MgIn2P2 in P63/mmc | r2SCAN | unit cell volume (10 atoms): 227.7 Å³ | volume per atom: 22.77 Å³
orthorhombic K2NiS2 in #36 | r²SCAN+rVV10 | unit cell volume (Z = 4): 456.4 Å³
trigonal Al2PSb in #156 | r2SCAN | volume of the conventional unit cell: 98.90 Å³ | number of atoms in the cell: 4
quadruple perovskite SrCu3Fe4O12 in Im-3 | r2SCAN | unit cell volume: 386.0 Å³ | number of formula units Z: 2
MgPd2Cd in Fm-3m | r2SCAN | unit cell volume: 261.9 Å³ | number of formula units Z: 4 | volume per atom: 16.37 Å³
hexagonal Li2Pd in #191 | r2SCAN | cell volume: 41.74 Å³ | number of atoms in the cell: 3
orthorhombic B4TaW3 in #25 | PET-OMAD-S (machine-learned potential) | cell volume: 83.80 Å³ | number of atoms in the cell: 8 | volume per atom: 10.48 Å³
tetragonal MgO2Sn in #107 | LDA | volume of the unit cell: 132.2 Å³ | number of formula units Z: 2 | volume per atom: 16.53 Å³
rhombohedral NbS2 in #166 | rVV10 | unit cell volume (hexagonal axes, Z = 3): 184.3 Å³
orthorhombic ClKO2 in #63 | LDA | volume of the unit cell: 259.0 Å³ | number of atoms in the cell: 16
monoclinic AuNaPbSe2 in #13 | OFR2 | conventional cell volume: 264.9 Å³ | number of atoms in the cell: 10 | volume per atom: 26.49 Å³
Ba2Au6GaSi2 in R-3m | r2SCAN | unit cell volume (hexagonal axes, Z = 3): 827.3 Å³ | volume per atom: 25.07 Å³
Ca2CrSbO6 in C2/m | HSE06 | unit cell volume: 229.6 Å³ | number of atoms in the cell: 20
Eu2SeF2 in P-3m1 | r2SCAN | cell volume (5 atoms): 106.1 Å³
proustite Ag3AsS3 | PET-OMAD-S (machine-learned potential) | unit cell volume (hexagonal axes, Z = 6): 856.6 Å³
orthorhombic Al2HgLi2S5 in #20 | r2SCAN | volume of the unit cell: 833.6 Å³ | number of formula units Z: 4